DFT results

| formula | symmetry | theory | cell volume [Å³] | number of atoms in the cell |
|---|---|---|---|---|
| V2AuO6 | Ibam | r2SCAN+U | 533.2 | 36 |